Calculated properties

r2SCAN+rVV10 run on Rb₄YNp₃S₈ [R3̄m] finished: energy above the convex hull = 0.0 meV per atom, cohesive energy Ec = 4.93 eV atom⁻¹, crystal density = 5.14 g/cm3, ΔEf with SOC = -1.949 eV atom⁻¹
r2SCAN+U+rVV10 run on Fe₂Cl₃F [C2/m] finished: energy above the convex hull = 46 meV per atom, crystal density = 3.07 g/cm3
r2SCAN+U run on CoSn₃(PO₄)₄ [Pm] finished: energy above the convex hull = 108 meV per atom, crystal density = 4.31 g/cm3, ΔEf with SOC = -2.107 eV atom⁻¹
r2SCAN+rVV10 run on Y2S3 [Ia-3] finished: energy above the convex hull = 13 meV per atom, cohesive energy Ec = 6.00 eV atom⁻¹, crystal density = 3.59 g/cm3 [lab value: Y2S3 (P21/m): cohesive energy 5.91 eV per atom (heats of formation); Y2S3 (δ, P21/m): density 3.87 g/cm³]
r2SCAN run on MgSb2O4 [P42/mbc] finished: energy above the convex hull = 0.0 meV per atom, cohesive energy Ec = 4.51 eV atom⁻¹, crystal density = 5.11 g/cm3, ΔEf with SOC = -1.901 eV atom⁻¹ [lab value: density 5.09 g/cm³]
r2SCAN+rVV10 run on LaPoBr [Pnma] finished: energy above the convex hull = 0.0 meV per atom, cohesive energy Ec = 4.63 eV atom⁻¹, crystal density = 7.52 g/cm3, ΔEf with SOC = -1.848 eV atom⁻¹
r2SCAN run on KGaGeO₄ [P31c] finished: energy above the convex hull = 0.0 meV per atom, cohesive energy Ec = 4.71 eV atom⁻¹, crystal density = 3.69 g/cm3
r2SCAN+rVV10 run on CsCaSb [P4/nmm] finished: energy above the convex hull = 0.0 meV per atom, cohesive energy Ec = 2.96 eV atom⁻¹, crystal density = 3.83 g/cm3, ΔEf with SOC = -1.032 eV atom⁻¹